r²SCAN gives an Ac4InTe3(201) slab (No. 65) a surface energy per unit area of 0.5 J/m².

r2SCAN+rVV10 predicts that HgCd4S5 (R3m) has a ΔE_hull of 12 meV per atom, a cohesive energy (E_coh) of 2.81 eV per atom, a calculated density of 5.35 g cm⁻³ and a formation energy E_f calculated with spin–orbit coupling (SOC) of -0.667 eV per atom. In the lab, HgCd4S5 (phase not stated) shows a density of 5.492 g/cm³ (orthorhombic, calculated from X-ray cell).

PET-OMAD-S (machine-learned potential) predicts that AgHg2InTe4 (No. 121) has a lowest optical phonon frequency at Γ (imaginary shown as negative) of 18.63 1/cm.

r2SCAN+rVV10 gives La3AuSnSe7 (No. 173) an elastic stiffness C11 of 98.4 GPa, an elastic stiffness C12 of 33.7 GPa, an elastic stiffness C13 of 41.2 GPa, an elastic stiffness C33 of 84.4 GPa and an elastic stiffness C44 of 28.9 GPa.

r²SCAN gives Sc4IrCl4 (No. 15) a worst-axis ρ0λ of 75.9 ×10⁻¹⁶ Ω m².

r²SCAN gives ScAu4ZnAl2 (No. 166) a mean Bader basin volume V_Bader of Sc of 10.9 Å³, a mean Bader basin volume V_Bader of Au of 24.4 Å³, a mean Bader basin volume V_Bader of Zn of 11.0 Å³ and a mean Bader basin volume V_Bader of Al of 8.2 Å³.

r²SCAN predicts that Sr2LaRh4Sn3 (No. 115) has a Vzz(Sr) of -1.99 ×10²¹ V/m², a strontium electric field gradient (EFG) asymmetry parameter of 0.69, a Sr quadrupolar coupling constant CQ (absolute value) of 14.7 MHz, a frequency of the uppermost Sr NQR line of 2.35 MHz, a Vzz(La) of 24.4 ×10²¹ V/m² and a lanthanum electric field gradient (EFG) asymmetry parameter of 0.00.

rev-vdW-DF2 gives AsOF (No. 62) a relative energy vs. the P21 polymorph of 26.31 meV per atom.

r2SCAN with HSE06 band edges predicts that substitutional promethium on the lutetium site (PmLu) in LuNbO4 (lutetium niobate) (No. 13) (growth conditions giving the lowest defect formation energy) has a defect formation energy at mid-gap of 0.22 eV.

GGA-PBEsol predicts that Hf3TiC3N (No. 38) has a heat of formation of -1.3 eV per atom.

r²SCAN gives Y2CoPdC (P4/mmm) an elastic stiffness C11 of 222 GPa, an elastic stiffness C12 of 60.1 GPa, an elastic stiffness C13 of 42.6 GPa, an elastic stiffness C33 of 321 GPa, an elastic stiffness C44 of 32.2 GPa and an elastic stiffness C66 of 52.3 GPa.

rev-vdW-DF2 gives CeB6 (Pm-3m) an isotropic shear modulus of 124 GPa, an E (polycrystalline average) of 300 GPa, an orientation-averaged Poisson's ratio of 0.214, an elastic stiffness constant C11 of 489 GPa, an elastic stiffness constant C12 of 17.8 GPa and an elastic stiffness constant C13 of 17.8 GPa. As measured, it has a C11 of 473 GPa (CsCl-type) and a C12 of 16 GPa (CsCl-type).

r²SCAN gives a VPd(001) slab (No. 129) (5.9 Å slab) a work function φ of 4.8 eV.

r²SCAN gives ScMgSi (I4/mmm) a mean Bader basin volume V_Bader of Sc of 12.5 Å³, a mean Bader basin volume V_Bader of Mg of 6.6 Å³ and a mean Bader basin volume V_Bader of Si of 35.9 Å³.

HSE06 fit to orders gives SrCu3Mn4O12 (No. 204) (transition: Curie) a MFA Curie temperature from a fit to magnetic orderings calculated with HSE06 of 219 K, a HSE06 Weiss constant from a fit to ordered spin states of -171 K, a width of the magnon spectrum from mapping HSE06 energies of magnetic orders onto a spin model of 152 meV and a HSE06 spin wave stiffness coefficient from exchange constants fitted to spin configurations of 132 meV Å².

r2SCAN+U gives YMnO3 (yttrium manganite) (No. 185) (absolute temperature 600 K) a lattice thermal conductivity along the a axis of 4.4 W m-1 K-1, a LTC along the b-axis of 4.4 W m-1 K-1 and a c-axis phonon thermal conductivity kph of 6.5 W m-1 K-1.